DFT results

* tetragonal Ca2MgMn2O2P2 (107) [#139]: DFT (r2SCAN) surface energy γ 1.1 J/m²
* tetragonal InNb5 (110) [#123], 9.6 Å thick film: BEEF-vdW (remark: doubtful: it includes the strain energy of another functional's geometry) surface energy γ 2.0 J/m²
* orthorhombic C2Ca2Tc (112) [#62]: DFT-PBEsol surface energy γ 1.2 J/m²
* orthorhombic GaOZr3 (010) [#63]: DFT (r2SCAN) surface energy γ 1.6 J/m²
* HfPdAl [Amm2], (011) surface: DFT (r2SCAN) surface energy γ 2.0 J/m²
* orthorhombic Al7Cu24Sb (010) [#44]: DFT (r2SCAN) surface energy γ 1.4 J/m²
* hexagonal Ag5Eu (10-11) [#191], half a layer of Ag termination above Ag and EuAg2: DFT (r2SCAN) surface energy γ 0.9 J/m²
* HfZr5N6 [P63/mcm], (11-21) surface: DFT (r2SCAN) surface energy γ 2.2 J/m²
* orthorhombic AlAsGaSb (010) [#25], 10.5 Å thick film: WC (remark: doubtful: it includes the strain energy of another functional's geometry) surface energy γ 0.7 J/m²
* orthorhombic Er4Ge4K (011) [#62]: DFT (r2SCAN) surface energy γ 0.7 J/m²
* orthorhombic zinc monoarsenide (001) [#61]: DFT (r2SCAN) surface energy γ 0.5 J/m²
* D03 Ta3W (111) [#225]: DFT (r2SCAN) surface energy γ 3.2 J/m²
* rhombohedral Sn5Te6 (01-12) [#166], Sn termination above Te, Te, Te, Sn, Sn and Sn: r2SCAN+rVV10 surface energy γ 0.4 J/m²
* Sr2TiTaO6 [Fm-3m], (100) surface: DFT (r2SCAN) surface energy γ 1.3 J/m²
* cubic AlO6SbSr2 (311) [#225], half a layer of Sb termination above SrO3: DFT (r2SCAN) surface energy γ 1.4 J/m²
* In2BrCl2 [P4/mmm], (100) surface: r2SCAN+rVV10 (remark: perhaps lowered by a distortion) surface energy γ 0.0 J/m²
* monoclinic O8Ti3Zn2 (111) [#12], O termination above O and Ti: DFT (r2SCAN) surface energy γ 0.7 J/m²
* Pr2Ta2O7Cl2 [C2/m], (100) surface, ending in Cl (out of OCl) over Pr, O (out of OCl) and O: DFT (r2SCAN) surface energy γ 0.7 J/m²
* orthorhombic titanium(III) oxybromide (001) [#59], Br termination above Ti: r2SCAN+U+rVV10 surface energy γ 0.1 J/m²
* trigonal strontium metatantalate (0001) [#162]: DFT (r2SCAN) surface energy γ 0.8 J/m²
* orthorhombic zirconium ruthenium phosphide (001) [#62], Ru termination above P: DFT (r2SCAN) surface energy γ 2.1 J/m²
* monoclinic cobalt diarsenide (100), As termination above Co: DFT (r2SCAN) surface energy γ 1.1 J/m²
* rhombohedral NaS2Sc (10-14) [#166]: DFT (r2SCAN) surface energy γ 0.5 J/m²
* hexagonal NRe2 (0001) [#194]: DFT (r2SCAN) surface energy γ 1.2 J/m²
* orthorhombic cesium tetrathiotungstate (001) [#62], Cs termination above 2 S: r2SCAN+rVV10 surface energy γ 0.2 J/m²
* 6H-Ba3Cr2MoO9 (11-22): DFT (r2SCAN) surface energy γ 1.3 J/m²
* orthorhombic ruthenium diboride (100), 14.3 Å thick film: GAM (remark: doubtful: it includes the strain energy of another functional's geometry) surface energy γ 2.7 J/m²
* W(N3)6 [P-3], (10-10) surface: r2SCAN+rVV10 surface energy γ 0.1 J/m²
* Zr2Sn [P4/nmm], (100) surface, 8.1 Å film: hybrid DFT (HSE06) (remark: doubtful: it includes the strain energy of another functional's geometry) surface energy γ 1.8 J/m²
* tetragonal AlFe2Zn (100) [#119], 3.6 Å thick film: DFT-PBEsol surface energy γ 1.8 J/m²
* orthorhombic O5SiW (101) [#62]: DFT (r2SCAN) surface energy γ 1.2 J/m²
* tetragonal Au5Sn4 (001) [#87], 8.1 Å thick film: DFT (r2SCAN) (remark: doubtful: it includes the strain energy of another functional's geometry) surface energy γ 0.5 J/m²